Calculated properties

| compound | symmetry | method | remark | result |
|---|---|---|---|---|
| a-Si20.3Al15.5Zr4O36.7N23.5 | - | r2SCAN with HSE06's shift | a learned potential made the glass | theoretical Tauc gap 4.055 eV; refractive index at 633 nm 1.852 |
| rhombohedral AlSi2P | R3m | HSE06 with spin-orbit coupling where it matters, averaged at 300 K, over all directions | - | mean hole mass in HSE06 0.46 mₑ |